According to PET-OMAD-S (machine-learned potential), trigonal ScHf₂N₃ [P3̄m1, trigonal] has a cell volume of 67.69 Å³ and a number of formula units Z of 1.
At the r²SCAN level, VCo3Zn2 [Cmmm] shows a cell volume of 280.6 Å³, a number of formula units Z of 4 and a volume per atom of 11.69 Å³.
At the WC level, cubic Y₃ScO [Pm3̄m, cubic] shows a cell volume (Z = 1) of 111.5 Å³.
According to r2SCAN+rVV10, monoclinic Bi₄As₃Se [Pm, monoclinic] has a cell volume of 221.4 Å³ and a number of formula units Z of 1.
At the optB88-vdW level, orthorhombic MoW₃ [Ama2, orthorhombic] shows a cell volume of 261.5 Å³ and a number of formula units Z of 4.
According to r²SCAN, Li3Ga2H8(BH4) [P1] has a cell volume of 189.0 Å³ and a number of atoms in the cell of 18.
According to r2SCAN+U, monoclinic MgNiPuO₆ [C2/c, monoclinic] has a cell volume of 406.8 Å³ and a number of atoms in the cell of 36.
At the r²SCAN level, tetragonal MgRu₄Sn₆ [I4̄2m, tetragonal] shows a cell volume of 458.7 Å³ and a number of formula units Z of 2.
At the GGA-PBEsol level, Na2K2ZnBi2 [R-3m] shows a cell volume (hexagonal axes, Z = 3) of 820.5 Å³.
At the GGA-PBEsol level, Ir3Ni3Cd2 [Pmmm] shows a cell volume (8 atoms) of 110.6 Å³ and a volume per atom of 13.82 Å³.
At the r2SCAN+U level, monoclinic InGaV₂O₆ [P2₁, monoclinic] shows a cell volume of 451.6 Å³ and a number of atoms in the cell of 40.
At the r2SCAN+rVV10 level, orthorhombic Nd₄AsTe₃ [Cmmm, orthorhombic] shows a cell volume (16 atoms) of 490.6 Å³.